Within r2SCAN, AuBaGe2 [Cmcm] is found to have a plasma frequency of 3.14 eV, a root-mean-square Fermi velocity of 6.30 ×10⁵ m/s, a λ × ρ0 of 33.8 ×10⁻¹⁶ Ω m², a lowest Drude plasma frequency of 1.03 eV, an ωp,max of 4.76 eV and a ρλ product along the best axis of 15.6 ×10⁻¹⁶ Ω m². Within r²SCAN+rVV10, rock-salt ErSb is found to have a plasma frequency of 2.47 eV, a root-mean-square Fermi velocity of 7.70 ×10⁵ m/s and a λ × ρ0 of 63.3 ×10⁻¹⁶ Ω m². La3SbSi [Cmmm] was studied in r²SCAN+rVV10, where its plasma frequency equals 1.72 eV, its root-mean-square Fermi velocity equals 2.77 ×10⁵ m/s, its λ × ρ0 equals 51.2 ×10⁻¹⁶ Ω m², its lowest Drude plasma frequency equals 1.05 eV, its ωp,max equals 2.39 eV and its ρλ product along the best axis equals 27.4 ×10⁻¹⁶ Ω m². Within r2SCAN, CoY3Zn [P-1] is found to have a plasma frequency of 1.93 eV, a root-mean-square Fermi velocity of 2.26 ×10⁵ m/s, a λ × ρ0 of 31.8 ×10⁻¹⁶ Ω m², a lowest Drude plasma frequency of 1.25 eV, an ωp,max of 2.47 eV and a ρλ product along the best axis of 19.9 ×10⁻¹⁶ Ω m². Within r²SCAN+rVV10, PdI2Br [Pmmn] is found to have a plasma frequency of 3.24 eV, a root-mean-square Fermi velocity of 3.97 ×10⁵ m/s, a λ × ρ0 of 22.0 ×10⁻¹⁶ Ω m², a lowest Drude plasma frequency of 1.41 eV, an ωp,max of 4.80 eV and a ρλ product along the best axis of 13.2 ×10⁻¹⁶ Ω m². Within r2SCAN, Ga4MgRh2 [P42/mnm] is found to have a plasma frequency of 4.22 eV, a root-mean-square Fermi velocity of 5.76 ×10⁵ m/s, a λ × ρ0 of 16.9 ×10⁻¹⁶ Ω m², a lowest Drude plasma frequency of 3.81 eV, an ωp,max of 4.41 eV and a ρλ product along the best axis of 16.0 ×10⁻¹⁶ Ω m². Ba2Pt6AsP [R-3m] was studied in r2SCAN, where its plasma frequency equals 3.10 eV, its root-mean-square Fermi velocity equals 4.17 ×10⁵ m/s, its λ × ρ0 equals 22.6 ×10⁻¹⁶ Ω m², its lowest Drude plasma frequency equals 2.10 eV, its ωp,max equals 3.49 eV and its ρλ product along the best axis equals 18.4 ×10⁻¹⁶ Ω m². RhZn3Zr4 [P4/mmm] was studied in r2SCAN, where its plasma frequency equals 3.07 eV, its root-mean-square Fermi velocity equals 3.74 ×10⁵ m/s, its λ × ρ0 equals 20.5 ×10⁻¹⁶ Ω m², its lowest Drude plasma frequency equals 2.44 eV, its ωp,max equals 3.34 eV and its ρλ product along the best axis equals 17.9 ×10⁻¹⁶ Ω m². Within r2SCAN, Ce6Mg23Sn [Fm-3m] is found to have a plasma frequency of 1.85 eV, a root-mean-square Fermi velocity of 2.14 ×10⁵ m/s, a λ × ρ0 of 34.3 ×10⁻¹⁶ Ω m² and a charge-current spin polarization Pj of 4 %. Y2VGa6 [P-3m1] was studied in r2SCAN, where its plasma frequency equals 2.43 eV, its root-mean-square Fermi velocity equals 3.50 ×10⁵ m/s, its λ × ρ0 equals 31.9 ×10⁻¹⁶ Ω m², its lowest Drude plasma frequency equals 2.37 eV, its ωp,max equals 2.47 eV and its ρλ product along the best axis equals 30.3 ×10⁻¹⁶ Ω m². InLa5 [Cmmm] was studied in r2SCAN, where its plasma frequency equals 3.30 eV, its root-mean-square Fermi velocity equals 3.58 ×10⁵ m/s, its λ × ρ0 equals 17.2 ×10⁻¹⁶ Ω m², its lowest Drude plasma frequency equals 3.15 eV, its ωp,max equals 3.47 eV and its ρλ product along the best axis equals 15.3 ×10⁻¹⁶ Ω m². Ag3Pd6Ta [P21/m] was studied in r2SCAN, where its plasma frequency equals 3.20 eV, its root-mean-square Fermi velocity equals 4.03 ×10⁵ m/s, its λ × ρ0 equals 21.3 ×10⁻¹⁶ Ω m², its lowest Drude plasma frequency equals 2.71 eV, its ωp,max equals 3.45 eV and its ρλ product along the best axis equals 17.2 ×10⁻¹⁶ Ω m². ordered Sr0.5Ca0.5Cu5 [Pmmm] was studied in r2SCAN, where its plasma frequency equals 5.67 eV, its root-mean-square Fermi velocity equals 6.99 ×10⁵ m/s, its λ × ρ0 equals 11.6 ×10⁻¹⁶ Ω m², its lowest Drude plasma frequency equals 4.70 eV, its ωp,max equals 7.15 eV and its ρλ product along the best axis equals 7.81 ×10⁻¹⁶ Ω m². Within r2SCAN, Co2P12Re5 [Pnnm] is found to have a plasma frequency of 1.12 eV, a root-mean-square Fermi velocity of 1.61 ×10⁵ m/s, a λ × ρ0 of 68.2 ×10⁻¹⁶ Ω m², a lowest Drude plasma frequency of 0.86 eV, an ωp,max of 1.41 eV and a ρλ product along the best axis of 42.8 ×10⁻¹⁶ Ω m². ordered CaAu2In0.5Al1.5 [P-4m2] was studied in r2SCAN, where its plasma frequency equals 5.23 eV, its root-mean-square Fermi velocity equals 7.65 ×10⁵ m/s, its λ × ρ0 equals 14.2 ×10⁻¹⁶ Ω m², its lowest Drude plasma frequency equals 2.94 eV, its ωp,max equals 6.06 eV and its ρλ product along the best axis equals 10.7 ×10⁻¹⁶ Ω m². Within r2SCAN, ScTi2In [Ama2] is found to have a plasma frequency of 1.87 eV, a root-mean-square Fermi velocity of 2.46 ×10⁵ m/s, a λ × ρ0 of 37.3 ×10⁻¹⁶ Ω m², a lowest Drude plasma frequency of 1.70 eV, an ωp,max of 1.96 eV and a ρλ product along the best axis of 34.1 ×10⁻¹⁶ Ω m².